Q: What does DFT (PBE) give for Mn3Be [Pm-3n]?
A: The unit cell volume is 79.44 Å³ and the number of formula units Z is 2.

Task: estimate the PET-OMAD-S (machine-learned potential) result for MgSiO3 [C2/m].
Answer: unit cell volume (Z = 4) 200.8 Å³

Q: What does MS-B86bl give for BaSrLuAsO₆ [F4̄3m, cubic]?
A: The unit cell volume is 539.0 Å³ and the number of formula units Z is 4.

Q: What does PET-MAD-S 1.6+D3(BJ) (machine-learned potential) give for NOCl [P21/c]?
A: The unit cell volume (12 atoms) is 231.7 Å³ and the volume per atom is 19.31 Å³.

Task: estimate the PET-OMat-S+D3(BJ) (machine-learned potential) result for In2AlSbAs2 [P3m1].
Answer: unit cell volume 171.0 Å³, number of formula units Z 1 and volume per atom 28.50 Å³

Task: estimate the r²SCAN+rVV10 result for C₁₈H₁₄Cl₂PdS₂ [P1̄, triclinic].
Answer: unit cell volume 854.7 Å³ and number of atoms in the cell 74

Task: estimate the rev-vdW-DF2 result for 2H-MoTe2 [P63/mmc].
Answer: unit cell volume 152.1 Å³, number of formula units Z 2 and volume per atom 25.35 Å³

Q: What does PET-OMat-S (machine-learned potential) give for PbSi₂C₃ [I4̄m2, tetragonal]?
A: The unit cell volume is 153.7 Å³ and the number of atoms in the cell is 12.

Task: estimate the DFT (PBEsol) result for ordered Mg₀.₅Cd₀.₅Se₀.₂₅Te₀.₇₅ [Pmmm, orthorhombic].
Answer: unit cell volume 202.7 Å³ and number of atoms in the cell 8

Q: What does DFT (PBEsol) give for TiTa₂Ge₂ [P4/mbm, tetragonal]?
A: The unit cell volume (10 atoms) is 159.8 Å³.

Q: What does DFT (r2SCAN) give for LuAsO4 [I41/a]?
A: The unit cell volume (24 atoms) is 268.8 Å³.

Q: What does r²SCAN+rVV10 give for RbVP2S7 [C2]?
A: The unit cell volume (22 atoms) is 523.8 Å³ and the volume per atom is 23.81 Å³.

Task: estimate the r²SCAN+rVV10 result for ScAsO4·H2O [C2/c].
Answer: unit cell volume 400.3 Å³, number of atoms in the cell 36 and volume per atom 11.12 Å³

Q: What does PET-OMat-S (machine-learned potential) give for SnSi7 [P-4m2]?
A: The unit cell volume is 176.4 Å³, the number of formula units Z is 1 and the volume per atom is 22.06 Å³.

Q: What does r²SCAN+rVV10 give for SrBiSe3 [P212121]?
A: The unit cell volume (80 atoms) is 2242 Å³.

Task: estimate the optB88-vdW result for TiSSe [P6̄m2, hexagonal].
Answer: unit cell volume (Z = 2) 126.4 Å³ and volume per atom 21.07 Å³

Task: estimate the DFT (r2SCAN) result for NiSi₃P₄ [I4̄2m, tetragonal].
Answer: unit cell volume (16 atoms) 277.1 Å³

Q: What does hybrid DFT (HSE06) give for Pb₄SnSe₂Te₃ [R3m, rhombohedral]?
A: The unit cell volume (hexagonal axes) is 958.6 Å³ and the number of atoms in the cell is 30.

Task: estimate the HSEsol result for Nb₂H [C2/m, monoclinic].
Answer: unit cell volume (6 atoms) 74.48 Å³

Task: estimate the MACE-MPA-0 (machine-learned potential) result for V₃Mo [Fm3̄m, cubic].
Answer: unit cell volume (16 atoms) 223.5 Å³

Task: estimate the MACE-MPA-0 (machine-learned potential) result for CuAl₃As₂S₂ [P4̄m2, tetragonal].
Answer: unit cell volume (8 atoms) 168.8 Å³

Q: What does DFT (r2SCAN) give for cubic double perovskite MgSr₂TeO₆?
A: The unit cell volume is 497.2 Å³, the number of formula units Z is 4 and the volume per atom is 12.43 Å³.

Task: estimate the PET-MAD-S 1.6 (machine-learned potential) result for wurtzite CdTe [P63mc].
Answer: unit cell volume 140.9 Å³, number of formula units Z 2 and volume per atom 35.23 Å³

Task: estimate the DFT (r2SCAN) result for Cu6ZnGe [P-6m2].
Answer: unit cell volume 96.79 Å³ and number of atoms in the cell 8